GGA-PBEsol gives Pt4Si3Ge (Pm) a unit cell volume of 121.8 Å³ and a number of formula units Z of 1.